DFT results

When cubic Ba4PdSe3 (No. 221) is calculated with r2SCAN+rVV10, the volume of the conventional unit cell (Z = 1) is 283.8 Å³ and the volume per atom is 35.47 Å³.

We ran LDA on tetragonal SrIn2 (No. 129) and found that its volume of the conventional unit cell (6 atoms) is 174.9 Å³ and its volume per atom is 29.15 Å³.

When rhombohedral ordered SrS0.25Se0.75 (No. 166) is calculated with PET-OMat-S (machine-learned potential), the volume of the conventional unit cell (hexagonal axes) is 729.8 Å³ and the number of atoms in the cell is 24.

When CuAlSi2O6 (R32) is calculated with HSE06, the volume of the conventional unit cell (hexagonal axes) is 246.1 Å³ and the number of atoms in the cell is 30.

We ran r2SCAN+U on monoclinic Ca2MnO3(PO4) (No. 8) and found that its volume of the conventional unit cell (22 atoms) is 299.6 Å³ and its volume per atom is 13.62 Å³.

When half-Heusler TiFeSb is calculated with vdW-DF-cx, the volume of the conventional unit cell (12 atoms) is 204.1 Å³.

We ran PBEsol on tetragonal Co3Pt4Ni (No. 139) and found that its volume of the conventional unit cell (Z = 2) is 206.8 Å³ and its volume per atom is 12.93 Å³.

When orthorhombic Ga5P3Te3 (No. 25) is calculated with r2SCAN, the volume of the conventional unit cell (Z = 1) is 273.4 Å³.